We ran DFT-r2SCAN on AsTe2 in C2/m (+4.5% shear strain between [001] and [010]) (remark: without LO-TO splitting) and found that its highest-frequency Γ mode without LO–TO splitting is 205 cm⁻¹.